We ran SevenNet-l3i5 (machine-learned potential) on BaAl2Ge2 in I4/mmm, No. 139 (remark: doubtful: it relaxed to a cell whose proportions differ from the given one's by over 8%) and found that its unit cell volume (Z = 2) is 242.2 Å³.

We ran MACE-MPA-0 (machine-learned potential) on KHClI in Pm, No. 6 and found that its unit cell volume is 154.0 Å³ and its number of formula units Z is 1.

When MnIrCoSn in F-43m is calculated with optB88-vdW, the unit cell volume (16 atoms) is 236.7 Å³.

We ran HSE06 on LaRuGe in P4/nmm and found that its unit cell volume (6 atoms) is 132.8 Å³ and its volume per atom is 22.14 Å³.